PBE force theorem, Monte Carlo run on MnCo2B (Pnma), transition: Curie finished: Curie temperature TC from force-theorem exchange parameters = 852 K